[r2SCAN+rVV10 with HSE06 band edges] P63/mmc MoSe2(0001) on P63/mmc WSe2(0001): valence-band offset (film minus the substrate) = -0.17 eV, conduction-band offset (film minus the substrate) = -0.18 eV [experiment: the interface of WSe2 with MoSe2: valence band offset 0.3 eV (in size, atomically thin van der Waals heterostructure, submicrometer ARPES)]
[r2SCAN+U and HSE06] BaFe₂F₈ (C2, monoclinic): elastic stiffness constant C11 = 104 GPa, elastic stiffness constant C12 = 45.6 GPa, elastic stiffness constant C13 = 40.6 GPa, elastic stiffness constant C22 = 99.7 GPa, elastic stiffness constant C23 = 45.4 GPa, elastic stiffness constant C33 = 115 GPa
[DFT (r2SCAN)] MgIn2O4 (Imma): EFG tensor eigenvalue Vzz for Mg = -0.135 ×10²¹ V/m², asymmetry parameter η of the Mg EFG tensor = 0.11, magnitude of CQ(Mg) = 0.652 MHz, highest NQR transition frequency for Mg = 0.195 MHz
[r2SCAN+U] MoO(SO4) (P-1), at 300 K: median speed of heat-carrying phonons along the lowest-κ direction = 1.8 km/s
[DFT (r2SCAN)] ThCd3 (P63/mmc): mean net atomic charge of Th from Bader analysis = 1.49 e, mean net atomic charge of Cd from Bader analysis = -0.50 e
[DFT (r2SCAN)] TiRu₇O₁₆ (Immm, orthorhombic): shear modulus of elasticity = 106 GPa, Young's modulus E = 279 GPa, Poisson's ratio = 0.32, calculated density = 6.65 g/cm³, bulk modulus −V(∂P/∂V) = 259 GPa, universal elastic anisotropy index = 2.2
[DFT (r2SCAN)] YAuZnIn (F4̄3m, cubic): elastic stiffness constant C11 = 111 GPa, elastic stiffness constant C12 = 77.3 GPa, elastic stiffness constant C44 = 38.4 GPa
[r2SCAN+U] Tl₂WF₆ (P2₁/c, monoclinic): cell volume per atom = 19 Å3/atom
[DFT (r2SCAN)] Y₂Sc₄Ga₃C₃ (C2/c, monoclinic): E_form = -0.6 eV/atom
[r2SCAN+U+rVV10] KPbMnCl₆ (C2/c, monoclinic): abs(m_spin) on Mn (SOC) = 3.77 Bohr magnetons, total spin moment M_spin with spin–orbit coupling (SOC) = 4.00 μB per formula unit
[DFT (r2SCAN)] Sr2PdCu4Si3 (P-4m2): unscreened intraband plasma energy = 4.74 eV, smallest principal Drude plasma energy ħω_p = 2.88 eV, lowest plasmon frequency = 13.76 eV, negative of the ratio of the real to the imaginary part of the permittivity at 633 nm = 0.49, solar absorptance of an opaque sample = 38 %, T_lum (film thickness 10 nm) = 39 %
[DFT (PBEsol)] ScAl (P2₁/m, monoclinic): density of states within about 0.4 eV of the Fermi energy = 0.979 states/eV per atom, maximum zone-centre phonon frequency ω_max of the modelled cell = 350.4 cm⁻¹
[r2SCAN+rVV10 with HSE06 band edges] SrAl₂Se₄ (Cccm, orthorhombic), Li_Sr center, growth conditions giving the lowest defect formation energy (remark: further charges may be stable): formation energy ΔEf with the Fermi level at the center of the bandgap = 0.01 eV
[PET-OMAD-S (machine-learned potential)] nine-layer rhombohedral BaRuO₃, Cd_Ru center (site 2 of 2), site fraction 1/6: energy of substitution = 1.1 eV
[HSEsol] S₂I (C2/m, monoclinic): computed bandgap = 1.4 eV
[DFT (r2SCAN)] BiSnGeO₅ (C2/c, monoclinic): net spin moment = 0.0 μB per atom
[DFT (r2SCAN)] Zr₃GeO₈ (I4̄2m, tetragonal): E_form = -3.3 eV/atom
[PET-OMat-S (machine-learned potential)] Ca₂La₄PdPt₅ (I4/mmm, tetragonal): bulk modulus B0 = 70 GPa
[r2SCAN+U] KNi4O8 (R-3m): calculated density = 3.78 g/cm³, decomposition energy ΔEd (compound minus competing phases) = 35 meV per atom
[DFT (r2SCAN)] RbH₂PO₃Se (Cm, monoclinic): valence-band separation Ev1 − Ev2 = 0.00 eV
[DFT (r2SCAN)] Y₃Pd₃Ga₂ (Cmcm, orthorhombic): EFG tensor eigenvalue Vzz for Ga = 5.84 ×10²¹ V/m², asymmetry parameter η of the Ga EFG tensor = 0.05, magnitude of CQ(Ga) = 24.1 MHz, highest NQR transition frequency for Ga = 12.1 MHz
[DFT (r2SCAN)] Sc2Pd5Sn (Pbam): unscreened intraband plasma energy = 3.01 eV, smallest principal Drude plasma energy ħω_p = 2.70 eV, lowest plasmon frequency = 10.92 eV, solar absorptance of an opaque sample = 45 %, T_lum (film thickness 10 nm) = 21 %, hyperbolic bandwidth = 0.00 eV
[GW (G0W0@r2SCAN)] c-BN: computed bandgap = 6.6 eV [experiment: band gap 6.4 eV (zincblende, 300 K, indirect)]
[PET-OMat-S+D3(BJ) (machine-learned potential)] Li₂BaTe₂ (P3̄m1, trigonal): lowest Γ-point phonon frequency excluding acoustic modes (imaginary reported as negative) = 70.97 cm⁻¹